Calculated properties

Calculations on NbRh3 (space group #221) with DFT (r2SCAN) yield a lattice parameter a of 3.867 Å. In the lab, it shows a = 3.865 Å (L1_2).
Calculations on Sr3Ta2O8 (space group #166) (+2% uniaxial deformation along [1-100]) with DFT (r2SCAN) (remark: doubtful: the cells may differ in a second way, such as a distortion that only some of them made, so their differences needn't come from the stated change) yield a harmonic average of the effective mass of holes over crystal directions of 2.680 mₑ, a strain energy E_s of 0.206 meV per atom and a uniaxial normal stress (compression negative) of 0.710 GPa.
With DFT (LDA), we obtain for Ni4MnFe3 (space group #139) a bulk modulus K of 235 GPa.
With DFT (PBEsol), we obtain for V2Ru (space group P-3m1) a density of states within about 0.2 eV of the Fermi energy of 0.751 states/eV per atom and an avg. Fermi velocity v_F of 4.295 10⁵ m/s.
Calculations on KMg2Al2SbTe4 (space group #5) with r2SCAN+rVV10 yield a cell volume per atom of 33.8 Å³ per atom.
Calculations on CuAuS4 (space group P2/c) with DFT (r2SCAN) yield an rms displacement of Cu along the a axis at 298 K of 0.105 Å, a r.m.s. amplitude of vibration of copper parallel to the b axis at 298 K of 0.131 Å, an rms displacement of Cu along c at 298 K of 0.112 Å, an rms displacement of Au along the a axis at 298 K of 0.079 Å, a r.m.s. amplitude of vibration of gold parallel to the b axis at 298 K of 0.099 Å and an rms displacement of Au along c at 298 K of 0.079 Å.
With SevenNet-0 (machine-learned potential), we obtain for Sr2ZnCdO2Se2 (space group Cm) a modulus of rigidity (Hill average) of 23.06 GPa, a Young's modulus (Voigt–Reuss–Hill average) of 59.96 GPa, a Voigt-Reuss-Hill Poisson ratio ν_VRH of 0.300, a longitudinal wave velocity of the polycrystalline aggregate of 4.070 km/s, a shear sound speed (polycrystalline) of 2.175 km/s and a θ_D from the mean sound velocity of 253.9 K.
With DFT (r2SCAN), we obtain for YMg7 (space group #225) an Y 4d projected DOS at the Fermi level (states/eV per Y atom) of 1.60.
With r2SCAN shifted to the HSE06 gap, we obtain for Hf3O3N2 (space group #8) a refractive index at 589 nm at 42° to the c axis of 2.22, a refractive index n_b at 589 nm of 2.26 and an index of refraction at 42° to the a-axis for a wavelength of 589 nm of 2.27.
With DFT (r2SCAN), we obtain for Ba2Pt4AgIn3 (space group #115) an electronic DOS at the Fermi energy of 0.47 per eV per atom.
Calculations on Ho2Cu2O5 (space group #33) with DFT (r2SCAN) yield an elastic modulus c11 of 230 GPa, an elastic modulus c12 of 79.7 GPa, an elastic modulus c13 of 115 GPa, an elastic modulus c22 of 206 GPa, an elastic modulus c23 of 89.8 GPa and an elastic modulus c33 of 227 GPa.
With r2SCAN+U, we obtain for Al3CrO6 (space group Pc) (at 600 K) a grain-interior phonon thermal conductivity parallel to a at 100 nm grain size of 8.4 W/mK, a b-axis lattice thermal conductivity of a single 100 nm grain of 8.2 W/mK and an intragrain lattice thermal conductivity along c for a grain size of 100 nm of 8.2 W/mK.